DFT results

SnGe<sub>3</sub>Si<sub>2</sub>N<sub>8</sub> (space group Pm, #6) | GGA-PBE | unit cell volume: 176.4 Å³ | number of formula units Z: 1 | volume per atom: 12.60 Å³
PtPbSi (space group F-43m) | GGA-PBEsol | cell volume (12 atoms): 249.4 Å³
Zr<sub>4</sub>PdAg intermetallic (space group I422, #97) | HSE06 | volume of the conventional unit cell: 247.6 Å³ | number of atoms in the cell: 12
Mg<sub>3</sub>ZnSe<sub>4</sub> (magnesium zinc selenide) (space group P-43m, #215) | r²SCAN+rVV10 | conventional cell volume (8 atoms): 200.9 Å³ | volume per atom: 25.11 Å³
bandylite (Cu[B(OH)<sub>4</sub>]Cl) | r²SCAN | cell volume (22 atoms): 213.2 Å³
KGaGe (potassium gallium germanide) (space group P-6m2, #187) | r²SCAN | volume of the conventional unit cell (3 atoms): 83.79 Å³
Al<sub>2</sub>PAs (space group Pmn2<sub>1</sub>, #31) | MS-B86bl | unit-cell volume: 176.6 Å³ | number of formula units Z: 2
K2MgGeS4 (space group C2) | SevenNet-l3i5 (machine-learned potential) | unit cell volume: 435.8 Å³ | number of atoms in the cell: 16
Cu<sub>4</sub>ScInAl<sub>2</sub>S<sub>4</sub>Se<sub>4</sub> (space group C2, #5) | PET-OMat-S (machine-learned potential) | conventional cell volume (Z = 2): 694.0 Å³
Ta<sub>6</sub>Mo intermetallic (space group R-3m, #166) | r²SCAN | volume of the conventional unit cell (hexagonal axes, Z = 3): 370.4 Å³
RbHgScF<sub>6</sub> (rubidium mercury scandium fluoride) (space group P312, #149) | HSE06 | conventional cell volume (9 atoms): 177.3 Å³
Fe<sub>7</sub>PtN<sub>2</sub> (iron platinum nitride) (space group Fm-3m, #225) | r²SCAN | unit cell volume (Z = 4): 446.4 Å³
Ga<sub>5</sub>As<sub>2</sub>Bi<sub>3</sub> (space group I-4m2, #119) | GGA-PBEsol | unit-cell volume: 557.2 Å³ | number of formula units Z: 2
MnFe<sub>2</sub>Zn intermetallic (space group P4/mmm, #123) | r²SCAN | volume of the unit cell (4 atoms): 51.28 Å³
Pb<sub>2</sub>HfTiO<sub>6</sub> (lead hafnium titanium oxide) (space group P4/mmm, #123) | GGA-PBE | cell volume V: 135.2 Å³ | number of formula units Z: 1 | volume per atom: 13.52 Å³
GeSn<sub>3</sub>O<sub>8</sub> (space group C2/m, #12) | MACE-MPA-0 (machine-learned potential) | cell volume V: 283.3 Å³ | number of atoms in the cell: 24
Sc4AgCu2Ga (space group R-3m) | PET-MAD-S 1.6 (machine-learned potential) | volume of the unit cell (hexagonal axes): 435.3 Å³ | number of atoms in the cell: 24
Rb2TeBr4F2 (space group C2/m) | r²SCAN+rVV10 | cell volume (Z = 2): 520.2 Å³
Tl<sub>4</sub>Ga<sub>4</sub>S<sub>6</sub>TeSe (space group Cm, #8) | PET-OMAD-S (machine-learned potential) | cell volume V: 758.3 Å³ | number of formula units Z: 2
Al<sub>3</sub>B<sub>3</sub>N<sub>4</sub>Sb<sub>2</sub> (space group Cm, #8) | vdW-DF-C09 | unit cell volume (24 atoms): 334.4 Å³
HBiSe<sub>2</sub>O<sub>6</sub> (space group Cc, #9) | HSE06+D3 | unit cell volume (Z = 4): 609.4 Å³
Pb3CdSe4 (space group R-3m) | r²SCAN+rVV10 | volume of the conventional unit cell (hexagonal axes, 24 atoms): 653.6 Å³
SrAuBi intermetallic (space group P6<sub>3</sub>/mmc, #194) | MACE-MPA-0+D3(BJ) (machine-learned potential) | unit cell volume (6 atoms): 171.4 Å³
HfTi<sub>2</sub>Mo intermetallic (space group Immm, #71) | MS0 | unit cell volume: 141.8 Å³ | number of atoms in the cell: 8 | volume per atom: 17.73 Å³